BiF6In in R-3 | r2SCAN+rVV10 | mass per unit volume: 5.82 g/cm³ | energy above the convex hull of competing phases: 76 meV atom⁻¹ | cohesive energy per atom: 3.99 eV/atom